Computed values

| Formula | Symmetry | Case | Method | Remark | Result | experiment |
|---|---|---|---|---|---|---|
| Ni2PdF6 | P42/mnm, tetragonal | - | r2SCAN+U | - | mean spins with what they induce (Ni) 2 μB; mean spins with what they induce (Pd) 2 μB | - |
| ZrMoN | P4/nmm, tetragonal | - | r2SCAN+DMFT at 600 K with no U on the anions | - | weight of the conductivity under 0.5 eV by DMFT, as a share of the bands' 97 %; daylight transmittance of a 10 nm film by DMFT 29.4 %; solar absorptance of a metal's flat surface by DMFT 47 %; absorption coefficient at 633 nm by DMFT 42.7 per μm; reflectance at 633 nm by DMFT 43 %; paramagnet's gap in DMFT's optics 0.0 eV | - |
| Gd/Si(100) interface | - | - | r2SCAN with HSE06 band edges | 4f levels left out | electron barrier 0.0873 eV; hole barrier 1.03 eV | Gd on Si: Schottky barrier for electrons 0.37 eV (n-type; contact is a silicide of the listed metal) |
| Ba2SiSe4 | P21/m, monoclinic | vanadium-for-silicon substitution, at the chemical potential limit most favorable to the defect | r2SCAN+rVV10 with HSE06 band edges | - | formation energy with Fermi level in mid gap -0.04 eV | - |